DFT results

In2Ga2As3Sb in Pm by GGA-PBEsol => conventional cell volume 214.1 Å³, number of atoms in the cell 8